First-principles data

Nb<sub>2</sub>SnC [#12] | r2SCAN | atomic volume 16.1 Å³/atom
chalcopyrite AgGaS<sub>2</sub> [#122] | r2SCAN | mean clamped-ion dielectric constant 6.242 | zero-frequency electronic refractive index (directional average) 2.498; vs observed: electronic permittivity = 5.7 (chalcopyrite), refractive index = 2.32 (chalcopyrite)
RuNi2Pt2Pd [P4/mmm], -2% biaxial strain in the (001) plane | PBEsol+SOC | net magnetic moment μ 0.21 μ_B/atom
HgSn<sub>4</sub>S<sub>5</sub> [#166] | LDA | lowest zone-center optical phonon frequency (negative if imaginary) 40.10 cm⁻¹
LaMg6Cu2 [P4/mmm] | r2SCAN | real part of the dielectric function at 633 nm -20 | ε<sub>2</sub> at 633 nm 19
YFeCuSi<sub>2</sub> [#119] | r²SCAN + spin-orbit coupling | anisotropy constant K 0.056 MJ/m³ | MCA energy 0.027 meV per magnetic atom
Pd<sub>12</sub>PtZn<sub>3</sub> [#123] | r2SCAN | mean Bader effective charge Q<sub>B</sub> of Pd -0.13 e | mean Bader effective charge Q<sub>B</sub> of Pt -0.23 e | mean Bader effective charge Q<sub>B</sub> of Zn 0.58 e
Ta<sub>2</sub>VSiC<sub>4</sub> [#156], on the lattice of Ta2NbSiC4 | r2SCAN | lowest zone-center optical phonon frequency (negative if imaginary) 75.24 cm⁻¹
Ni3VS4 [P-43m] | r2SCAN | CIELAB lightness 68 | CIELAB a* -3 | b* coordinate in CIELAB colour space 1 | chroma (C*<sub>ab</sub>) 3
Ti<sub>3</sub>Rh<sub>4</sub>Ga [#51] | r2SCAN | Ti 3d electron count per atom (filled states) 2.7 | centroid of the occupied Ti 3d PDOS (E<sub>F</sub> = 0) -2.85 eV | Rh 4d electron count per atom (filled states) 8.3 | centroid of the occupied Rh 4d PDOS (E<sub>F</sub> = 0) -3.43 eV | Ga 4s electron count per atom (filled states) 1.2 | centroid of the occupied Ga 4s PDOS (E<sub>F</sub> = 0) -7.69 eV
TaNbCo10 [C2/m] | LDA | net magnetic moment μ 0.74 μ_B/atom
BaNi<sub>2</sub>As<sub>4</sub> [#70] | r2SCAN | shortest Ni–As bond length 2.29 Å | shortest Ba–As bond length 3.41 Å
ordered CaZn<sub>2</sub>In<sub>0.5</sub>Ga<sub>1.5</sub> [#115] | r2SCAN | volume-normalized absorption cross section of a small nanosphere in water (400–700 nm) 13 μm²/μm³ | volume-normalized absorption cross section of a small nanosphere in water (700–1350 nm) 7.5 μm²/μm³
ordered Sc<sub>0.5</sub>Ga<sub>0.25</sub>Al<sub>0.25</sub>N [#123], at 4.5 GPa | HSE12 | calculated smallest valence-to-conduction band gap at the same k-point 2.273 eV
RbErP<sub>2</sub>O<sub>7</sub> [#14] | HSE06 (remark: 4f levels left out) | calculated bandgap 6.89 eV
SrSbF5 [Pbcm] | r2SCAN | mean phonon frequency ⟨ω⟩ for Sr atoms 131 cm⁻¹ | mean phonon frequency ⟨ω⟩ for Sb atoms 165 cm⁻¹ | mean phonon frequency ⟨ω⟩ for F atoms 264 cm⁻¹